Calculated properties

- Ba₂In₂Sn₇ [C2/m, monoclinic]: r²SCAN calculated band gap 0.00 eV
- Ta₂PdSe₇ [C2/m, monoclinic]: HSE06 calculated band gap 0.00 eV